tetragonal Sc2GaSn3 [I41/amd] was studied in DFT (r2SCAN), where its nearest neighbours (Ga–Sn) equals 2.94 Å and its nearest neighbours (Sc–Sn) equals 2.97 Å.
Within r²SCAN+rVV10, C15H15Hf [P63/m] is found to have a nearest neighbours (C–H) of 1.08 Å and a nearest neighbours (Hf–C) of 2.53 Å.
Within DFT (r2SCAN), monoclinic Li2PbMg3O6 [C2/m] is found to have a nearest neighbours (Mg–O) of 2.09 Å, a nearest neighbours (Pb–O) of 2.16 Å and a nearest neighbours (Li–O) of 2.19 Å.
orthorhombic Ni2InTe [Pbcm] was studied in DFT (r2SCAN), where its nearest neighbours (Ni–Te) equals 2.53 Å and its nearest neighbours (Ni–In) equals 2.63 Å.
rhombohedral TlTmSe2 [R-3m] was studied in r²SCAN+rVV10, where its nearest neighbours (Tm–Se) equals 2.82 Å and its nearest neighbours (Tl–Se) equals 3.28 Å.
Within DFT (r2SCAN), tetragonal Zn2GeSiAs4 [I-42m] is found to have a nearest neighbours (Si–As) of 2.39 Å, a nearest neighbours (Zn–As) of 2.42 Å and a nearest neighbours (Ge–As) of 2.47 Å.
Within r²SCAN+rVV10, TlPdScCl6 [P312] is found to have a nearest neighbours (Sc–Cl) of 2.49 Å, a nearest neighbours (Pd–Cl) of 2.52 Å and a nearest neighbours (Tl–Cl) of 3.13 Å.
Within DFT (r2SCAN), orthorhombic CaInGaO4 [Cmcm] is found to have a nearest neighbours (Ga–O) of 1.83 Å, a nearest neighbours (In–O) of 2.04 Å and a nearest neighbours (Ca–O) of 2.33 Å.
Within DFT (r2SCAN), tetragonal HfFe4Ge6 [I-42m] is found to have a nearest neighbours (Fe–Ge) of 2.27 Å and a nearest neighbours (Hf–Fe) of 2.89 Å.
Within DFT (r2SCAN), hexagonal HfTi2B6 [P6/mmm] is found to have a nearest neighbours (B–B) of 1.73 Å, a nearest neighbours (Ti–B) of 2.42 Å and a nearest neighbours (Hf–B) of 2.44 Å.
Within r²SCAN+rVV10, rhombohedral Ba2SeI [R-3m] is found to have a nearest neighbours (Ba–Se) of 3.23 Å and a nearest neighbours (Ba–I) of 3.54 Å.
Within DFT (r2SCAN), SrFe2OSe2 [Pmmn] is found to have a nearest neighbours (Fe–O) of 1.88 Å, a nearest neighbours (Fe–Se) of 2.42 Å and a nearest neighbours (Sr–O) of 2.51 Å.
Within DFT (r2SCAN), HoCo2In [Pmma] is found to have a nearest neighbours (Co–Co) of 2.42 Å, a nearest neighbours (Ho–Co) of 2.69 Å and a nearest neighbours (Co–In) of 2.79 Å.
Within DFT (r2SCAN), Ca4MgAu [F-43m] is found to have a nearest neighbours (Ca–Au) of 3.01 Å, a nearest neighbours (Mg–Mg) of 3.20 Å and a nearest neighbours (Ca–Mg) of 3.58 Å.
Within r²SCAN+U, monoclinic CsCu3Zn2V2O10Cl [C2] is found to have a nearest neighbours (V–O) of 1.67 Å, a nearest neighbours (Cu–O) of 1.86 Å, a nearest neighbours (Zn–O) of 1.93 Å, a nearest neighbours (Cu–Cl) of 2.73 Å and a nearest neighbours (Cs–O) of 3.60 Å.
Within DFT (r2SCAN), tetragonal TiGaAl [I41/amd] is found to have a nearest neighbours (Al–Al) of 2.67 Å and a nearest neighbours (Ti–Ga) of 2.69 Å.
triclinic C12H9ClN2O4 [P-1] was studied in r²SCAN+rVV10, where its nearest neighbours (H–N) equals 1.03 Å, its nearest neighbours (C–H) equals 1.08 Å, its nearest neighbours (C–N) equals 1.33 Å and its nearest neighbours (O–Cl) equals 1.44 Å.
Within r²SCAN+U, rhombohedral CoSc2SnO6 [R3] is found to have a nearest neighbours (Sn–O) of 2.03 Å, a nearest neighbours (Sc–O) of 2.05 Å and a nearest neighbours (Co–O) of 2.07 Å.
monoclinic C10H8CdCl2I2N2 [P21/c] was studied in r²SCAN+rVV10, where its nearest neighbours (H–C) equals 1.08 Å, its nearest neighbours (N–C) equals 1.34 Å, its nearest neighbours (C–C) equals 1.39 Å, its nearest neighbours (C–Cl) equals 1.73 Å, its nearest neighbours (N–Cd) equals 2.44 Å and its nearest neighbours (H–I) equals 2.80 Å.
SrCaAgSb [F-43m] was studied in r²SCAN+rVV10, where its nearest neighbours (Ca–Ag) equals 3.33 Å, its nearest neighbours (Sr–Ag) equals 3.33 Å and its nearest neighbours (Sr–Sb) equals 3.33 Å.
rhombohedral Zr6IrZn [R-3] was studied in DFT (r2SCAN), where its nearest neighbours (Zr–Zr) equals 2.70 Å, its nearest neighbours (Zr–Ir) equals 2.82 Å and its nearest neighbours (Zr–Zn) equals 3.02 Å.
orthorhombic LaCuSnS3 [Pnma] was studied in DFT (r2SCAN), where its nearest neighbours (Cu–S) equals 2.28 Å, its nearest neighbours (Sn–S) equals 2.71 Å and its nearest neighbours (La–S) equals 2.81 Å.
orthorhombic Y3Pt3Zn [Cmcm] was studied in DFT (r2SCAN), where its nearest neighbours (Pt–Zn) equals 2.57 Å, its nearest neighbours (Pt–Pt) equals 2.83 Å and its nearest neighbours (Y–Pt) equals 2.85 Å.
monoclinic MnNi4Si [C2/m] was studied in DFT (r2SCAN), where its nearest neighbours (Ni–Si) equals 2.43 Å and its nearest neighbours (Mn–Ni) equals 2.46 Å.